Computed values

crystal	symmetry	theory	remark	total spin moment per formula unit [μB]
In5LiSe8	P-42m	r²SCAN+rVV10	-	0.00
Al3Ni2Lu	P6/mmm	r²SCAN	-	0.00
Mn2S3	R-3c	HSE	-	0.01
OsThP	P4/nmm	r²SCAN	-	0.9
OII-HfO2	-	r²SCAN	-	0.00
Bi2Y2GdLa	C2/m	GGA-PBEsol	another spin order may be lower	7.67
AgNiRhCo	Cmm2	r²SCAN	another spin order may be lower	3.33
MnPbF6	Fm-3m	r²SCAN+U	-	0.00
Ni2TiSi2O8	P-1	r²SCAN+U	-	0.00
Ta2LaSi2C	P4/mmm	r²SCAN	-	0.00
Li11ZrSb5	Cm	r²SCAN	-	0.00
SbCrF7	P2_1/m	PBE+U	-	0.00
BaSb2O7B2	P6_3/m	r²SCAN	-	0.00
In2BaSb2	R3m	r²SCAN+rVV10	-	0.00
Ga2Nb5Zr	P-4m2	r²SCAN	-	0.00
CaB4	Pnma	r²SCAN	-	0.00
TcMnO3	R3	r²SCAN+U	-	0.00
CoFeO2	I41/amd	r²SCAN+U	-	1.0
Ga2SbSe	P-3m1	optB88-vdW	-	0.00
PdMnNdGe2	I-4m2	r²SCAN	4f moments left out	0.00
AgSn3Te4	Pm-3m	r²SCAN+rVV10	-	0.00
PtV2Te6	C2/m	r²SCAN+D3(BJ)	other calculations of this phase find no net moment	3.21
Co3Pt2Ni	P3m1	PBEsol+SOC	another spin order may be lower	6.46
AgNOF4	P4/ncc	r²SCAN	-	0.00